Computed values

VC (P-6m2) was studied in PBE+rVV10L (remark: another spin order may be lower), where its net magnetic moment equals 0.68 μB/formula unit.

Al<sub>2</sub>Ni<sub>5</sub>Si (I4/mmm) was studied in r2SCAN meta-GGA, where its net magnetic moment equals 0.00 μB/formula unit.

Within optB86b-vdW, ThOSe (P4/nmm) is found to have a net magnetic moment of 0.00 μB/formula unit.

Cd<sub>3</sub>Te<sub>2</sub>S (Imm2) was studied in r2SCAN+rVV10, where its net magnetic moment equals 0.00 μB/formula unit.

Within r2SCAN meta-GGA, YEu<sub>4</sub>Ba (P4/mmm) (remark: doubtful: it relaxed to a cell whose proportions differ from the given one's by over 8%; another spin order may be lower) is found to have a net magnetic moment of 30.41 μB/formula unit.

Within HSE06 hybrid DFT, CoC<sub>4</sub>N<sub>6</sub> (P4<sub>2</sub>/mnm) (remark: another spin order may be lower) is found to have a net magnetic moment of 3.00 μB/formula unit.

Ni3Pt4Cu (P4/mmm) was studied in r2SCAN meta-GGA (remark: another spin order may be lower), where its net magnetic moment equals 4.18 μB/formula unit.

Within r2SCAN+U+rVV10, FeCa<sub>2</sub>TeCl<sub>4</sub> (P-3m1) is found to have a net magnetic moment of 0.00 μB/formula unit.

Within r2SCAN meta-GGA, Nb<sub>2</sub>Zr<sub>3</sub>Si<sub>3</sub>B (P6<sub>3</sub>/mcm) is found to have a net magnetic moment of 0.00 μB/formula unit.

Within r2SCAN+D3(BJ)-ATM, OsO<sub>2</sub>Cl<sub>2</sub> (I4/mmm) (remark: another spin order may be lower) is found to have a net magnetic moment of 0.79 μB/formula unit.

EuMg2In5 (P4/mmm) was studied in DFT (PBE), where its net magnetic moment equals 0.00 μB/formula unit.

Within DFT (PBE), Ir<sub>2</sub>W<sub>7</sub>Ca (P4/mmm) is found to have a net magnetic moment of 0.00 μB/formula unit.

Hg<sub>2</sub>GeS<sub>2</sub> (P-4m2) was studied in r2SCAN+rVV10, where its net magnetic moment equals 0.00 μB/formula unit.

Within r2SCAN meta-GGA, IrFe<sub>3</sub> (Immm) is found to have a net magnetic moment of 9.51 μB/formula unit.

Y<sub>2</sub>Ge<sub>3</sub>O<sub>9</sub> (P6<sub>3</sub>/mcm) was studied in HSE06 hybrid DFT, where its net magnetic moment equals 0.00 μB/formula unit.

MnSF (P3m1) was studied in r2SCAN+rVV10 (remark: not the ground state), where its net magnetic moment equals 4.00 μB/formula unit.